Calculated properties

Calculations on InMg₂ in No. 189 with DFT-r2SCAN yield a vibrational entropy (50 K) of 14.4 J/(mol K), a vibrational entropy (100 K) of 41.4 J/(mol K), a vibrational entropy (200 K) of 83.4 J/(mol K), a vibrational entropy (298 K) of 111.0 J/(mol K), a vibrational entropy (600 K) of 162.0 J/(mol K) and a vibrational entropy (1000 K) of 199.8 J/(mol K).

Calculations on hcp Ni in No. 194 with DFT-r2SCAN yield a vibrational entropy (50 K) of 1.3 J/(mol K), a vibrational entropy (100 K) of 7.4 J/(mol K), a vibrational entropy (200 K) of 19.8 J/(mol K), a vibrational entropy (298 K) of 28.6 J/(mol K), a vibrational entropy (600 K) of 45.4 J/(mol K) and a vibrational entropy (1000 K) of 58.0 J/(mol K). As measured, Ni (fcc, Fm-3m) has a standard entropy of 29.9 J/(mol K) (298 K).